First-principles data

Fe4CoAl5 (P4/mmm) by PBEsol+DMFT => electronic heat capacity coefficient γ 48.31 mJ/(mol K²)